r²SCAN predicts that Ba2CaMnN4 (space group Pbca) has an EFG tensor eigenvalue V_zz for Ca of 2.89 ×10²¹ V/m², an EFG asymmetry parameter η at the Ca site of 0.89, a magnitude of e²qQ/h at the Ca site of 2.85 MHz, a highest NQR transition frequency for Ca of 0.560 MHz, an EFG tensor eigenvalue V_zz for Mn of -4.13 ×10²¹ V/m² and an EFG asymmetry parameter η at the Mn site of 0.83.

r²SCAN predicts that Gd2YPt2CuIn3 (space group Amm2) has an EFG tensor eigenvalue V_zz for Gd of 10.0 ×10²¹ V/m², an EFG asymmetry parameter η at the Gd site of 0.30, a magnitude of e²qQ/h at the Gd site of 307 MHz, a highest NQR transition frequency for Gd of 156 MHz, an EFG tensor eigenvalue V_zz for Y of 5.08 ×10²¹ V/m² and an EFG asymmetry parameter η at the Y site of 0.15.

r²SCAN gives L10 NiCu an EFG tensor eigenvalue V_zz for Ni of -1.82 ×10²¹ V/m², an EFG asymmetry parameter η at the Ni site of 0.00, a magnitude of e²qQ/h at the Ni site of 7.14 MHz, a highest NQR transition frequency for Ni of 3.57 MHz, an EFG tensor eigenvalue V_zz for Cu of -0.76 ×10²¹ V/m² and an EFG asymmetry parameter η at the Cu site of 0.00.

r²SCAN gives La6InSb (space group P4/mmm) an EFG tensor eigenvalue V_zz for In of -1.46 ×10²¹ V/m², an EFG asymmetry parameter η at the In site of 0.00, a magnitude of e²qQ/h at the In site of 27.2 MHz, a highest NQR transition frequency for In of 4.53 MHz, an EFG tensor eigenvalue V_zz for Sb of -1.53 ×10²¹ V/m² and an EFG asymmetry parameter η at the Sb site of 0.00.

r²SCAN gives YMgRh4In2 (space group P4/mmm) an EFG tensor eigenvalue V_zz for Y of 0.52 ×10²¹ V/m², an EFG asymmetry parameter η at the Y site of 0.00, an EFG tensor eigenvalue V_zz for Mg of 0.09 ×10²¹ V/m², an EFG asymmetry parameter η at the Mg site of 0.00, a magnitude of e²qQ/h at the Mg site of 0.441 MHz and a highest NQR transition frequency for Mg of 0.132 MHz.

r²SCAN predicts that Ca3Ni2Zn4 (space group C2/m) has an EFG tensor eigenvalue V_zz for Ni of -1.85 ×10²¹ V/m², an EFG asymmetry parameter η at the Ni site of 0.12, a magnitude of e²qQ/h at the Ni site of 7.26 MHz and a highest NQR transition frequency for Ni of 3.64 MHz.

r2SCAN+rVV10 predicts that (H3O)2ZrF6 (space group C2/c) has an EFG tensor eigenvalue V_zz for Zr of -6.43 ×10²¹ V/m², an EFG asymmetry parameter η at the Zr site of 0.06, a magnitude of e²qQ/h at the Zr site of 27.4 MHz, a highest NQR transition frequency for Zr of 8.21 MHz, an EFG tensor eigenvalue V_zz for O of -13.7 ×10²¹ V/m² and an EFG asymmetry parameter η at the O site of 0.06.

r²SCAN predicts that C14 NbCo2 (space group P63/mmc) has an EFG tensor eigenvalue V_zz for Nb of -0.42 ×10²¹ V/m², an EFG asymmetry parameter η at the Nb site of 0.00, a magnitude of e²qQ/h at the Nb site of 3.22 MHz and a highest NQR transition frequency for Nb of 0.536 MHz.

r²SCAN predicts that RhPt2B (space group Cm) has an EFG tensor eigenvalue V_zz for Rh of 2.79 ×10²¹ V/m², an EFG tensor eigenvalue V_zz for B of 0.45 ×10²¹ V/m², an EFG asymmetry parameter η at the B site of 0.51, a magnitude of e²qQ/h at the B site of 0.444 MHz and a highest NQR transition frequency for B of 0.232 MHz.

r²SCAN predicts that TiAgAl (space group Cmcm) has an EFG tensor eigenvalue V_zz for Al of -2.24 ×10²¹ V/m², an EFG asymmetry parameter η at the Al site of 0.89, a magnitude of e²qQ/h at the Al site of 7.95 MHz and a highest NQR transition frequency for Al of 2.14 MHz.

r2SCAN+U gives FePaSi2O8 (space group I-4m2) an EFG tensor eigenvalue V_zz for Fe of 2.51 ×10²¹ V/m² and an EFG asymmetry parameter η at the Fe site of 0.01.

r²SCAN gives La2NiRu (space group P21/m) an EFG tensor eigenvalue V_zz for Ni of 2.89 ×10²¹ V/m², an EFG asymmetry parameter η at the Ni site of 0.02, a magnitude of e²qQ/h at the Ni site of 11.3 MHz, a highest NQR transition frequency for Ni of 5.66 MHz, an EFG tensor eigenvalue V_zz for Ru of 5.98 ×10²¹ V/m² and an EFG asymmetry parameter η at the Ru site of 0.87.

r²SCAN gives Ag7BiF12 (space group R-3) an EFG tensor eigenvalue V_zz for Bi of -11.3 ×10²¹ V/m², an EFG asymmetry parameter η at the Bi site of 0.00, a magnitude of e²qQ/h at the Bi site of 115 MHz and a highest NQR transition frequency for Bi of 19.2 MHz.

r2SCAN+rVV10 gives Ba2ScAg3Bi4 (space group P-4m2) an EFG tensor eigenvalue V_zz for Ba of -0.48 ×10²¹ V/m², an EFG asymmetry parameter η at the Ba site of 0.37, a magnitude of e²qQ/h at the Ba site of 2.72 MHz, a highest NQR transition frequency for Ba of 1.39 MHz, an EFG tensor eigenvalue V_zz for Sc of -0.07 ×10²¹ V/m² and an EFG asymmetry parameter η at the Sc site of 0.00.

r2SCAN+rVV10 gives C17H16AgClN2 (space group P-1) an EFG tensor eigenvalue V_zz for Ag of -25.8 ×10²¹ V/m², an EFG asymmetry parameter η at the Ag site of 0.30, an EFG tensor eigenvalue V_zz for Cl of 8.75 ×10²¹ V/m², an EFG asymmetry parameter η at the Cl site of 0.27, a magnitude of e²qQ/h at the Cl site of 17.3 MHz and a highest NQR transition frequency for Cl of 8.74 MHz.

r²SCAN predicts that Ba5Ru2O10 (space group P63/mmc) has an EFG tensor eigenvalue V_zz for Ru of -1.78 ×10²¹ V/m², an EFG asymmetry parameter η at the Ru site of 0.04, a magnitude of e²qQ/h at the Ru site of 19.8 MHz and a highest NQR transition frequency for Ru of 5.93 MHz.

r²SCAN predicts that V2Cr3 (space group I4/mmm) has an EFG tensor eigenvalue V_zz for V of 0.05 ×10²¹ V/m², an EFG asymmetry parameter η at the V site of 0.00, a magnitude of e²qQ/h at the V site of 0.059 MHz and a highest NQR transition frequency for V of 0.013 MHz.

r2SCAN+rVV10 gives Ba3Al2Sb4 (space group Pnma) an EFG tensor eigenvalue V_zz for Al of 0.80 ×10²¹ V/m², an EFG asymmetry parameter η at the Al site of 0.82, a magnitude of e²qQ/h at the Al site of 2.82 MHz and a highest NQR transition frequency for Al of 0.768 MHz.

r2SCAN+rVV10 gives LiNbBr6 (space group R-3) an EFG tensor eigenvalue V_zz for Li of -0.012 ×10²¹ V/m², an EFG asymmetry parameter η at the Li site of 0.00, a magnitude of e²qQ/h at the Li site of 0.012 MHz, a highest NQR transition frequency for Li of 0.006 MHz, an EFG tensor eigenvalue V_zz for Nb of -0.26 ×10²¹ V/m² and an EFG asymmetry parameter η at the Nb site of 0.00.

r²SCAN gives Sr2RhO3 (space group Immm) an EFG tensor eigenvalue V_zz for Sr of 0.80 ×10²¹ V/m², an EFG asymmetry parameter η at the Sr site of 0.79, a magnitude of e²qQ/h at the Sr site of 5.91 MHz, a highest NQR transition frequency for Sr of 0.933 MHz, an EFG tensor eigenvalue V_zz for Rh of -9.94 ×10²¹ V/m² and an EFG asymmetry parameter η at the Rh site of 0.92.

r2SCAN+rVV10 gives C14H12Cl6Si2 (space group P-1) an EFG tensor eigenvalue V_zz for Si of -5.16 ×10²¹ V/m² and an EFG asymmetry parameter η at the Si site of 0.05.

r²SCAN predicts that La2Ni2InAl (space group Cm) has an EFG tensor eigenvalue V_zz for In of -7.88 ×10²¹ V/m², an EFG asymmetry parameter η at the In site of 0.58, a magnitude of e²qQ/h at the In site of 147 MHz, a highest NQR transition frequency for In of 23.8 MHz, an EFG tensor eigenvalue V_zz for Al of 2.53 ×10²¹ V/m² and an EFG asymmetry parameter η at the Al site of 0.74.

r2SCAN+rVV10 gives C14H12CuN4O4 (space group P21/c) an EFG tensor eigenvalue V_zz for Cu of -4.56 ×10²¹ V/m², an EFG asymmetry parameter η at the Cu site of 0.63, a magnitude of e²qQ/h at the Cu site of 24.2 MHz and a highest NQR transition frequency for Cu of 12.9 MHz.

r²SCAN gives Ba3Zn2Ga2 (space group C2/m) an EFG tensor eigenvalue V_zz for Zn of 8.30 ×10²¹ V/m², an EFG asymmetry parameter η at the Zn site of 0.21, a magnitude of e²qQ/h at the Zn site of 24.5 MHz, a highest NQR transition frequency for Zn of 7.28 MHz, an EFG tensor eigenvalue V_zz for Ga of -4.02 ×10²¹ V/m² and an EFG asymmetry parameter η at the Ga site of 0.61.